DFT results

Q: What does a fit to the RPA's screening (on r2SCAN's bands) give for Ca3GaN3 (P63/m)?
A: The screening parameter is 1.30 Å⁻¹.

Task: estimate the a fit to the RPA's screening (on r2SCAN's bands) result for zirconium silicate (I41/amd, no. 141).
Answer: screening parameter 1.46 Å⁻¹

Task: estimate the a fit to the RPA's screening (on r2SCAN's bands) result for Rb4OBr2 (I4/mmm).
Answer: screening parameter 1.18 Å⁻¹

Q: What does a fit to the RPA's screening (on r2SCAN's bands) give for Bi2Si3O9 (P63/m, no. 176)?
A: The screening parameter is 1.33 Å⁻¹.